| compound | space group | system | method | result |
|---|---|---|---|---|
| Au₃Mg₄ | R3̄m | - | r2SCAN meta-GGA | elastic constant (C11) 128 GPa; elastic constant (C12) 57.5 GPa; elastic constant (C13) 43.4 GPa; elastic constant (C33) 126 GPa; elastic constant (C44) 35.4 GPa; elastic constant (C14) -5.6 GPa |
| Sn₂PdIrCa | P4/nmm | - | r2SCAN meta-GGA | energy of formation -0.61 eV/atom |
| Sc5Ni4Pd | P4/mmm | - | r2SCAN meta-GGA | bulk modulus 118 GPa |
| VTiHfN₃ | P3m1 | +0.8% (0001) biaxial strain | DFT (PBEsol) | density of states within about 0.2 eV of the Fermi level 0.505 states/eV per atom; energy relative to the unstrained cell 1.843 meV/atom; mean in-plane stress, positive in tension 3.632 GPa |
| Rb2PdI2Br2 | Pmm2 | - | r2SCAN+rVV10 | energy above hull 46 meV/atom; cohesive energy 2.92 eV/atom; density 4.12 g/cm³; formation energy with spin-orbit coupling -1.196 eV/atom |
| AlNiSi | F4̄3m | - | the RPA on formation and cohesion (on r2SCAN's orbitals) | formation energy by the RPA -0.44 eV per atom; cohesive energy by the RPA 4.43 eV per atom |
| Bi₂S₃ | R3̄m | electron transport | HSE06+SOC | Seebeck coefficient at 300 K (doping 1e+18 per cm³) -330 μV/K; Seebeck coefficient at 300 K (doping 1e+19 per cm³) -153 μV/K; Seebeck coefficient at 300 K (doping 1e+20 per cm³) -54 μV/K |
| Cs₂GeSe₄ | C2/m | positive charge carriers (holes) | r2SCAN+SOC | Seebeck coefficient at 600 K (doping 1e+18 per cm³) 632 μV/K; Seebeck coefficient at 600 K (doping 1e+19 per cm³) 434 μV/K; Seebeck coefficient at 600 K (doping 1e+20 per cm³) 238 μV/K; Seebeck coefficient at 600 K (doping 1e+21 per cm³) 54 μV/K |